DFT results

At the r2SCAN meta-GGA level, ScSe (P-6m2) shows a heat of formation of -1.77 eV per atom. At the r2SCAN meta-GGA level, Ba₃PtN (Cmcm) shows a heat of formation of -0.61 eV per atom. At the DFT (PBEsol) level, MgCd₃Te₄ (Cm) shows a heat of formation of -0.49 eV per atom. According to DFT (PBEsol), Co2TaSn (Fm-3m) has a heat of formation of -0.16 eV per atom.